Computed values

We ran HSE12 on Al4 Co3 Ni1 [P3m1] (remark: another spin order may be lower) and found that its total spin moment is 5.31 μB per formula unit.

We ran r²SCAN on Os1 Pt1 Sn2 Ta2 [I-42d] and found that its total spin moment is 0.00 μB per formula unit.

When Co4 Ni1 Pd1 [Cm] is calculated with r²SCAN (remark: another spin order may be lower), the magnetic moment per formula unit is 8.49 μB.

When In2 Sb1 Se1 [P4/mmm] is calculated with GGA-PBEsol, the net magnetic moment is 0.00 μB per formula unit.